Task: estimate the r²SCAN result for Ti3MnO8 (Cm).
Answer: volume of the unit cell (24 atoms) 277.7 Å³

Task: estimate the SCAN result for sulfur trioxide (SO3) (#19).
Answer: volume of the unit cell 218.4 Å³ and number of atoms in the cell 16

Q: What does MACE-MPA-0 (machine-learned potential) give for MgNiSn2 (#65)?
A: The unit cell volume (8 atoms) is 173.4 Å³.

Q: What does PET-OMat-S (machine-learned potential) give for Zr4Si5Ge3 (#8)?
A: The unit cell volume is 419.2 Å³ and the number of formula units Z is 2.

Task: estimate the r²SCAN result for SnGePb5Si (P222).
Answer: unit-cell volume (8 atoms) 283.8 Å³ and volume per atom 35.48 Å³

Task: estimate the HSE result for K2AgP (#63).
Answer: unit-cell volume (16 atoms) 459.0 Å³

Q: What does rev-vdW-DF2 give for ZrSnSe4 (P2/m)?
A: The unit cell volume (6 atoms) is 155.6 Å³.

Q: What does PET-OMAD-S (machine-learned potential) give for fergusonite LaNbO4 (C2/c)?
A: The volume of the unit cell (24 atoms) is 334.9 Å³.

Task: estimate the r²SCAN result for Al2B6N5P3 (P3m1).
Answer: unit cell volume 148.9 Å³ and number of atoms in the cell 16

Task: estimate the GGA-PBEsol result for K2Ca2I5Br (P1).
Answer: cell volume (10 atoms) 421.3 Å³

Task: estimate the GGA-PBEsol result for Ru3Fe2AlO9 (#65) (remark: not the ground state; doubtful).
Answer: unit cell volume (Z = 2) 315.6 Å³ and volume per atom 10.52 Å³

Task: estimate the PBEsol+D3(BJ) result for SnCdO2 (#11).
Answer: cell volume (Z = 2) 132.6 Å³

Task: estimate the r²SCAN result for TiNi2In (#225).
Answer: conventional cell volume 223.3 Å³ and number of formula units Z 4

Task: estimate the LDA result for silicon carbide (SiC) (#156).
Answer: conventional cell volume (Z = 3) 62.69 Å³

Task: estimate the GGA-PBE result for LiMn2InTe4 (#121).
Answer: volume of the unit cell 513.7 Å³ and number of atoms in the cell 16

Q: What does r²SCAN give for Mn3CoSi (#198)?
A: The cell volume V is 247.6 Å³, the number of formula units Z is 4 and the volume per atom is 12.38 Å³.

Q: What does rigid-ion Morse (force field) give for SnSi2O6 (C2)?
A: The cell volume V (18 atoms) is 266.9 Å³.

Task: estimate the LDA result for ZrCu2Ge (#225).
Answer: unit-cell volume 229.9 Å³ and number of formula units Z 4

Q: What does PET-OMAD-S (machine-learned potential) give for BaLaIn2 (#123)?
A: The unit cell volume is 131.4 Å³ and the number of formula units Z is 1.

Task: estimate the GGA-PBEsol result for HfVO4 (#4).
Answer: volume of the conventional unit cell 121.7 Å³ and number of atoms in the cell 12

Q: What does r²SCAN give for Nb3Mn7FeIn (#156)?
A: The cell volume V (12 atoms) is 173.2 Å³.

Task: estimate the GGA-PBE result for ZrCuSi2 (#129).
Answer: conventional cell volume 125.0 Å³ and number of formula units Z 2

Q: What does SevenNet-l3i5 (machine-learned potential) give for NbCrPt6 (#123)?
A: The volume of the conventional unit cell is 125.4 Å³, the number of formula units Z is 1 and the volume per atom is 15.68 Å³.

Q: What does r²SCAN give for Ba5In3 (#130)?
A: The cell volume V (32 atoms) is 1473 Å³.

Task: estimate the EAM (force field) result for Ti2AgAl3 (Cmmm) (remark: doubtful: it relaxed to a cell whose proportions differ from the given one's by over 8%).
Answer: unit cell volume (Z = 2) 209.1 Å³

Task: estimate the SevenNet-0 (machine-learned potential) result for W3TaGeSi7 (Imm2).
Answer: unit cell volume 341.1 Å³ and number of atoms in the cell 24

Q: What does r²SCAN give for LaSc(BO3)2 (#167)?
A: The unit-cell volume (hexagonal axes, 60 atoms) is 709.2 Å³.

Q: What does PET-OMat-S (machine-learned potential) give for Ba2CaSe3 (P-3m1)?
A: The cell volume V (Z = 1) is 201.3 Å³ and the volume per atom is 33.55 Å³.

Q: What does optB88-vdW give for NbNi3 (#59)?
A: The cell volume is 98.62 Å³ and the number of formula units Z is 2.

Task: estimate the GGA-PBEsol result for antifluorite magnesium germanide (#225).
Answer: conventional cell volume 257.5 Å³ and number of atoms in the cell 12

Task: estimate the MS-B86bl result for InSbSe2 (#123).
Answer: volume of the conventional unit cell (Z = 1) 104.4 Å³ and volume per atom 26.11 Å³

Q: What does MACE-MPA-0 (machine-learned potential) give for Hg3ZnTe4 (Amm2)?
A: The unit cell volume is 562.5 Å³, the number of atoms in the cell is 16 and the volume per atom is 35.16 Å³.